[r²SCAN+rVV10] (CO₂)(Cl₂) [C2/m, no. 12]: formation energy = -0.89 eV per atom
[r2SCAN] Ni₅Ag₄ intermetallic [I4/mmm, no. 139]: formation energy = 0.27 eV per atom
[r2SCAN] Ge₃N₄ [P2₁/c, no. 14]: formation energy = 0.06 eV per atom; vs expt.: Ge3N4 (phase not stated): formation enthalpy = -65.3 kJ/mol, or -0.0967 eV/atom (298 K)
[r2SCAN] nickel gallium selenide (NiGa₂Se₄) [C2, no. 5]: formation energy = -0.57 eV per atom
[r2SCAN] Li2Na2ZrS3Se [P1]: formation energy = -1.43 eV per atom
[HSE06] SrZn₃Ga intermetallic [I4mm, no. 107] (remark: doubtful: it includes the strain energy of another functional's geometry): formation energy = -0.27 eV per atom
[SOGGA11] Fe₄Pt₃Ni intermetallic [I4/mmm, no. 139] (remark: doubtful: it includes the strain energy of another functional's geometry): formation energy = -0.23 eV per atom
[HSE06] zirconium tantalum silicide (Zr₂TaSi₂) [P4/mbm, no. 127]: formation energy = -0.95 eV per atom
[AM05] FeCo₅Pt₆ intermetallic [P4/mmm, no. 123] (remark: doubtful: it includes the strain energy of another functional's geometry): formation energy = -0.09 eV per atom
[r2SCAN] Sc₄MnZn₃ intermetallic [P4/mmm, no. 123]: formation energy = -0.31 eV per atom
[r2SCAN] Zr₂CuGa₃ intermetallic [Cm, no. 8]: formation energy = -0.60 eV per atom
[r2SCAN] KMgAlH6 [P312]: formation energy = -0.25 eV per atom
[r2SCAN] CePd₂Al₈ intermetallic [C2/m, no. 12]: formation energy = -0.58 eV per atom
[r2SCAN] PtCuAgAu intermetallic [P4mm, no. 99]: formation energy = -0.09 eV per atom
[r²SCAN+U+rVV10] CuTaO3 [R-3c]: formation energy = -2.35 eV per atom
[r2SCAN] holmium osmium germanide (Ho₅Os₄Ge₁₀) [P4/mbm, no. 127]: formation energy = -0.60 eV per atom
[r²SCAN+rVV10] sodium uranium selenide (Na₂USe₄) [Cmmm, no. 65]: formation energy = -1.18 eV per atom
[r²SCAN+U] indium gallium chromium oxide (In₂GaCrO₆) [R3, no. 146]: formation energy = -2.06 eV per atom
[HSE06] Pt₃Fe₄ intermetallic [R3, no. 146]: formation energy = -0.40 eV per atom
[r²SCAN+rVV10] C₇H₈N₄ [P2₁2₁2, no. 18]: formation energy = 0.00 eV per atom
[r2SCAN] La3CuO5 [Pnma]: formation energy = -3.14 eV per atom
[r2SCAN] La3MgO [Pm-3m]: formation energy = -1.31 eV per atom
[r²SCAN+rVV10] Ge₅Te₆ [R3̄m, no. 166]: formation energy = -0.04 eV per atom
[r2SCAN] ordered AgGeSbSe₂.₅S₀.₅ [Pc, no. 7]: formation energy = -0.21 eV per atom
[PBEsol+SOC] Fr₂NbSeI₅ [I4mm, no. 107] (remark: doubtful: it includes the strain energy of another functional's geometry): formation energy = -1.09 eV per atom
[PET-OMat-S (machine-learned potential)] hafnium molybdenum carbide (Hf₂Mo₂C₃) [R3̄m, no. 166]: formation energy = -0.28 eV per atom
[PBEsol] ZrPt₂Ni intermetallic [P4/mmm, no. 123]: formation energy = -0.89 eV per atom
[r2SCAN] CuTl3Sb2Te2 [P-4m2]: formation energy = -0.03 eV per atom
[r2SCAN] Hf₂Ge₀.₇₅Ni₀.₂₅ [I4/mcm, no. 140], disordered solid solution: formation energy = -0.59 eV per atom
[MACE-MPA-0 (machine-learned potential)] silver cadmium gallium oxide (AgCd₂GaO₄) [Aem2, no. 39]: formation energy = -1.20 eV per atom
[r2SCAN] anti-K2NiF4-type Ca₄Bi₂O: formation energy = -1.74 eV per atom
[PBEsol] titanium tin nitride (Ti₃SnN) [Cmcm, no. 63]: formation energy = -1.12 eV per atom